Calculated properties

Sn$_3$Mo$_2$Si (Fmm2) / DFT (PBEsol) / cell volume (24 atoms): 456.7 Å³ / volume per atom: 19.03 Å³
SrTl (Pm-3m) / DFT (PBEsol) / cell volume (2 atoms): 64.94 Å³
γ-Ni / DFT (PBEsol) / cell volume: 41.49 Å³ / number of atoms in the cell: 4 / volume per atom: 10.37 Å³
SnRbTeCl (Pmm2) / HSE06 hybrid DFT / cell volume (12 atoms): 426.4 Å³ / volume per atom: 35.53 Å³
LaLu5N6 (C2/m) / r2SCAN meta-GGA / cell volume (24 atoms): 340.5 Å³
RbZnAs (P63/mmc) / DFT-LDA / cell volume: 158.4 Å³ / number of atoms in the cell: 6
ScYLu2O6 (R32) / DFT (PBEsol) / cell volume (hexagonal axes): 396.4 Å³ / number of formula units Z: 3 / volume per atom: 13.21 Å³
Al$_4$PAs$_3$ (C2/m) / BEEF-vdW / cell volume (16 atoms): 289.5 Å³
CaCdZn6S8 (P-42m) / DFT (PBE) / cell volume: 353.8 Å³ / number of atoms in the cell: 16
RhTa$_5$ (P4/mmm) / DFT (PBEsol) / cell volume: 101.6 Å³ / number of atoms in the cell: 6
HfCo$_2$Si$_2$ (Fmmm) / SevenNet-l3i5 (machine-learned potential) / cell volume (Z = 4): 267.8 Å³
BeMg$_3$YB$_{15}$ (Pm) / r2SCAN meta-GGA / cell volume (20 atoms): 187.2 Å³
BC8 Sn / revPBE / cell volume (16 atoms): 553.8 Å³ / volume per atom: 34.61 Å³
BaSi$_2$ (R$\bar{3}$m) / MACE-MPA-0 (machine-learned potential) / cell volume (hexagonal axes, Z = 6): 474.4 Å³
Ni$_2$SbTe$_2$ (P6$_3$/mmc) / r2SCAN+rVV10 / cell volume (Z = 2): 208.4 Å³
wurtzite CuH / r2SCAN+D3 / cell volume: 30.72 Å³ / number of formula units Z: 2 / volume per atom: 7.680 Å³